Simulation summary

Crystal & Symmetry & Functional & Result \\
\hline
MgIn$_{2}$SnN$_{4}$ & Pmm2, no. 25 & WC & cell volume V (Z = 1) 115.9 Å³ \\
α-AlO(OH) & - & r²SCAN & conventional cell volume (Z = 4) 117.8 Å³ \\
ZrNb$_{2}$CN$_{2}$ & C2/m, no. 12 & GGA-PBEsol & unit cell volume 133.7 Å³; number of formula units Z 2 \\
NbW$_{3}$ & R$\bar{3}$m, no. 166 & LDA & unit-cell volume (hexagonal axes) 189.3 Å³; number of atoms in the cell 12; volume per atom 15.78 Å³ \\